{"compound": "monoclinic La₆RhAu₃", "space_group": "P2₁/c", "method": "DFT (r2SCAN)", "average volume of lanthanum atoms by Bader partitioning [Å^3]": 27.9, "average volume of rhodium atoms by Bader partitioning [Å^3]": 32.0, "average volume of gold atoms by Bader partitioning [Å^3]": 38.8}
{"compound": "tetragonal Pt₃Ge", "space_group": "I4/mcm", "system": "valence-band holes", "method": "HSE06+SOC", "maximum power factor divided by relaxation time at room temperature [×10¹⁰ W/(m K² s)]": 27, "maximum power factor divided by relaxation time at 600 K [×10¹⁰ W/(m K² s)]": 54, "maximum power factor divided by relaxation time at 900 K [×10¹⁰ W/(m K² s)]": 50}
{"compound": "orthorhombic EuRhIn₂", "space_group": "Cmcm", "method": "DFT (r2SCAN)", "shear modulus of elasticity [GPa]": 26, "E [GPa]": 69}
{"compound": "monoclinic Cu₂Ga₂Se₃S", "space_group": "C2", "method": "DFT (r2SCAN)", "theoretical electronic band gap [eV]": 0.73, "experiment": "CuGaS0.5Se1.5 (alloy, I-42d): optical gap = 1.67 eV (absorption)"}
{"compound": "triclinic NaReH₂Cl₈", "space_group": "P1̄", "method": "r2SCAN+rVV10", "stiffness matrix element C24 [GPa]": 2.2, "stiffness matrix element C25 [GPa]": 0.1, "stiffness matrix element C26 [GPa]": 2.5, "stiffness matrix element C34 [GPa]": -1.3, "stiffness matrix element C35 [GPa]": -1.6, "stiffness matrix element C36 [GPa]": 0.5}
{"compound": "orthorhombic Ca₂Pt₂Ag", "space_group": "Immm", "method": "DFT (r2SCAN)", "electric field gradient V_zz at Ca [×10²¹ V/m²]": -2.46, "quadrupole asymmetry parameter for calcium": 0.83, "magnitude of the Ca quadrupole coupling constant [MHz]": 2.43, "highest-frequency Ca NQR line [MHz]": 0.482, "electric field gradient V_zz at Ag [×10²¹ V/m²]": 13.7, "quadrupole asymmetry parameter for silver": 0.80}
{"compound": "NdRhO₃(100) (Pnma) on a ZrO₂(100) (Pca2₁) substrate", "method": "r2SCAN+rVV10", "work of separation per unit area [J m⁻²]": 2.45, "closest atomic contact across the interface [Å]": 2.03, "interface dipole potential step ΔV [eV]": -0.506}
{"compound": "hexagonal Ru₂CoCu", "space_group": "P6̄m2", "system": "neutral Ru on the Cu site, relative to the pure elements, supercell of 36 atoms", "method": "DFT (r2SCAN)", "remark": "doubtful", "formation energy E_f [eV]": -0.25}
{"compound": "anti-K2NiF4-type Ca₄Bi₂O", "system": "Bi on the O site", "method": "r2SCAN+rVV10 with HSE06 band edges", "unpaired-spin count for q = +3": 0.00, "unpaired-spin count for q = +1": 0.00, "unpaired-spin count for q = 0": 1, "unpaired-spin count for q = -1": 0.00}
{"compound": "monoclinic Hg₂Zn₂Se₃Te", "space_group": "Cm", "system": "biaxial ε_∥ = -1.2%, (001) plane", "method": "DFT (r2SCAN)", "min. optical phonon freq. at Γ (imag. as negative) [cm-1]": 17.71}
{"compound": "monoclinic Hg₃Te₂IBr", "space_group": "C2/m", "method": "r2SCAN+rVV10", "energy above the ground-state hull [meV/atom]": 3, "cohesive energy E_c [eV/atom]": 1.80, "density ρ [g/cc]": 7.61, "formation energy with SOC [eV/atom]": -0.344, "experiment": "Hg3Te2IBr (monoclinic): density = 7.585 g/cm³ (calculated from lattice parameters, X-ray density)"}
{"compound": "tetragonal BaAgGa₂Al", "space_group": "I4̄m2", "method": "DFT (r2SCAN)", "ε_1 at 633 nm": 7.0, "ε″(633 nm)": 20}
{"compound": "rhombohedral scandium monochloride", "space_group": "R3̄m", "method": "r2SCAN+rVV10", "unscreened Drude plasma energy [eV]": 1.30, "lowest principal unscreened plasma frequency [eV]": 0.64, "lowest bulk plasmon energy [eV]": 0.53, "transparency bandwidth above the plasmon resonance [eV]": 0.32, "solar absorptance α_s (opaque) [%]": 70, "luminous transmittance T_lum for a 10 nm thin film [%]": 47}
{"compound": "monoclinic C₆H₆N₂O₈U", "space_group": "Pc", "method": "hybrid DFT (HSE06)", "theoretical electronic band gap [eV]": 4.03}
{"compound": "Ta3Re", "space_group": "Fm-3m", "method": "DFT-PBEsol", "bulk modulus B_0 [GPa]": 254}
{"compound": "tetragonal Ba₄HfAs₄", "space_group": "P4₂/nmc", "method": "r2SCAN+rVV10", "magnitude of the Hf quadrupole coupling constant [MHz]": 279, "highest-frequency Hf NQR line [MHz]": 59.7, "electric field gradient V_zz at As [×10²¹ V/m²]": -5.51, "quadrupole asymmetry parameter for arsenic": 0.83, "magnitude of the As quadrupole coupling constant [MHz]": 41.4, "highest-frequency As NQR line [MHz]": 23.0}